1. Ag3FeO4 (space group I-42m): r2SCAN+U Ag 4d orbital occupancy per atom 9.7, centroid of the occupied Ag 4d PDOS (EF = 0) -2.68 eV, Fe 3d orbital occupancy per atom 5.7, centroid of the occupied Fe 3d PDOS (EF = 0) -5.49 eV, O 2p orbital occupancy per atom 5.1, centroid of the occupied O 2p PDOS (EF = 0) -3.43 eV
2. C₁₂H₁₄N₂O₄SZn (space group P1̄): r2SCAN+rVV10 distance to the convex hull 181 meV atom⁻¹, cohesive energy of the solid 4.78 eV per atom, density ρ 1.81 g cm⁻³
3. Sr6Rh5O15 (space group R32), (21-31) surface, ending in Sr over SrO, half a plane of O, O, Rh, O (out of SrO), O, RhO (out of RhO2) and SrO, from the bulk band edges: r²SCAN surface EA 2.71 eV
4. SrCa2Cu6 (space group P6/mmm): r²SCAN (remark: metallic, and in good metals electrons carry most of the heat) Pugh's ratio B/G 2.26, longitudinal sound velocity vL 4.21 km/s, transverse wave speed cT 2.22 km/s, mean sound velocity vm 2.48 km/s, Debye temperature 271 K, κ_min 0.65 W/m·K
5. wurtzite-derived CdGeN₂: HSE computed direct band gap 2.27 eV
6. SrHBr (space group P4/nmm), for T = 300 K: r²SCAN cubic-to-harmonic force ratio in percent at classical thermal displacements 19, Γ_4ph as a percentage of Γ_total for heat-carrying phonons 22, wave-like tunneling share of κL in percent 3
7. Sr₃PdPt₈ (space group R3̄m): r²SCAN 4d-projected local density of states at the Fermi level per eV per strontium atom 0.12, 4d-projected local density of states at the Fermi level per eV per palladium atom 0.36, 5d-projected local density of states at the Fermi level per eV per platinum atom 0.69
8. Fe2Co2Al3Si (space group P4mm): PBEsol+DMFT long-time d-shell moment in the paramagnet (maximum over sites) 0.469 Bohr magnetons, instantaneous d-shell moment (maximum over sites) 1.669 Bohr magnetons, mass enhancement m*/m 1.473